First-principles data

[r²SCAN] MnFe5Al4 [#25]: ΔE_hull = 81 meV/atom, E_coh per atom = 4.26 eV/atom, electronic DOS g(E_F) = 0.47 per eV per atom, unenhanced Sommerfeld coefficient γ = 11.2 mJ/(mol K²), ρ_calc = 5.73 g/cm³
[r²SCAN] Zr4N [Pm-3m]: lowest Γ-point phonon frequency excluding acoustic modes (imaginary reported as negative) = 165.0 cm⁻¹, α_V/3 (300 K) = 6.021 ppm/K, average Grüneisen parameter at room temperature = 1.238, C_p at room temperature = 115.25 J/(mol K), entropy (298.15 K) = 151.05 J/(mol K)
[r²SCAN] La3Zn4Sn2 [#12]: ΔE_hull = 24 meV/atom, E_coh per atom = 3.31 eV/atom, electronic DOS g(E_F) = 0.45 per eV per atom, unenhanced Sommerfeld coefficient γ = 9.54 mJ/(mol K²), ρ_calc = 6.65 g/cm³, formation energy with SOC = -0.626 eV/atom
[r²SCAN] Al-substituted PtGa2 (7 of 14 Ga sites): excess volume relative to the pure elements = 2.71 %, enthalpy of formation from the elements = -0.8054 eV/atom, signed distance to the convex hull of competing phases (negative if stable) = 0.0062 eV/atom